{"compound": "Fd-3m ZnGa2O4(100) on Fd-3m Ge(110), fit 3", "method": "r2SCAN+rVV10", "minimum interfacial distance [Å]": 1.80, "potential step due to the interface dipole [eV]": 0.866}
{"compound": "orthorhombic Sn2Zn2La", "space_group": "Cmcm", "method": "r2SCAN meta-GGA", "Vzz(La) [×10²¹ V/m²]": 2.09, "(Vxx − Vyy)/Vzz at the La site": 0.07, "size of the La NMR quadrupolar coupling CQ [MHz]": 10.4, "La NQR frequency ν_NQR (highest line) [MHz]": 2.23}
{"compound": "monoclinic In5Mg6Ge", "space_group": "P2/m", "method": "r2SCAN meta-GGA", "CIELAB lightness L*": 90, "a*": -4, "CIELAB b*": -2, "chroma in the CIE L*a*b* colour space": 4}
{"compound": "GaAs(110) (F-43m) with a CsPbBr3(110) (Pm-3m) overlayer", "method": "r2SCAN+rVV10", "work of separation W_sep [J/m^2]": 0.438, "minimum interfacial distance [Å]": 2.54, "potential step due to the interface dipole [eV]": -0.191}
{"compound": "tetragonal MgNaN", "space_group": "P4/nmm", "method": "HSE06 hybrid DFT", "calculated band gap [eV]": 1.86}
{"compound": "monoclinic Bi2SrBaO2Se3", "space_group": "Cm", "method": "DFT (PBEsol)", "G_VRH [GPa]": 22.18, "modulus of elasticity (Hill average) [GPa]": 56.70, "maximum phonon frequency at Γ (simulation cell) [1/cm]": 523.9, "Sr2Bi2O2Se3–Ba2Bi2O2Se3 mixing energy (C2/m endmembers as reference) [meV atom⁻¹]": 3.802, "ν_VRH": 0.278, "polycrystalline longitudinal sound velocity [km/s]": 3.272}
{"compound": "Nb4WSi3", "space_group": "I4/mcm", "method": "r2SCAN meta-GGA", "reflectance at 450 nm [%]": 52, "reflectance at 550 nm [%]": 54, "reflectance at 633 nm [%]": 58, "reflectance at 650 nm [%]": 59}
{"compound": "orthorhombic InPd4Ge", "space_group": "Pnma", "method": "r2SCAN meta-GGA", "Pd 4d orbital occupancy per atom": 9.3, "occupied Pd 4d band center relative to the Fermi level [eV]": -2.91, "In 5s orbital occupancy per atom": 1.1, "occupied In 5s band center relative to the Fermi level [eV]": -6.12, "In 5p orbital occupancy per atom": 2.0, "occupied In 5p band center relative to the Fermi level [eV]": -3.24}
{"compound": "hexagonal AlGaZn2Zr2", "space_group": "P-6m2", "method": "r2SCAN meta-GGA", "reflectance at 450 nm [%]": 43, "reflectance at 550 nm [%]": 47, "reflectance at 633 nm [%]": 51, "reflectance at 650 nm [%]": 51}
{"compound": "tetragonal AgMgCa6", "space_group": "I4/mmm", "method": "r2SCAN meta-GGA", "volume per atom [Å3/atom]": 35.5}
{"compound": "BaMg6Au4", "space_group": "P-6m2", "method": "r2SCAN meta-GGA", "g(EF) [per eV per atom]": 0.49}
{"compound": "Li2CuPS4", "space_group": "I-4", "method": "r2SCAN meta-GGA", "formation energy [eV atom⁻¹]": -0.84}
{"compound": "tetragonal Al2AuIr2FeTi2", "space_group": "P-4m2", "method": "r2SCAN meta-GGA", "absolute value of the spin moment μS at the Fe site (SOC included) [μ_B]": 2.10}
{"compound": "orthorhombic Ga2SeS2", "space_group": "Imm2", "method": "r2SCAN meta-GGA", "average Ga vibrational frequency ωav [1/cm]": 178, "average Se vibrational frequency ωav [1/cm]": 147, "average S vibrational frequency ωav [1/cm]": 263}
{"compound": "orthorhombic RhYAs", "space_group": "Pnma", "method": "r2SCAN meta-GGA", "Rh–As nearest-neighbor distance [Å]": 2.54, "Y–As nearest-neighbor distance [Å]": 2.92}
{"compound": "orthorhombic calcium azide (Ca(N3)2)", "space_group": "Fddd", "system": "N vacancy, 16g site at (0.12, 0.12, 0.5)", "method": "r2SCAN with HSE06 band edges", "number of unpaired electrons (q = +1)": 0.00, "number of unpaired electrons (q = 0)": 1, "number of unpaired electrons (q = -1)": 2}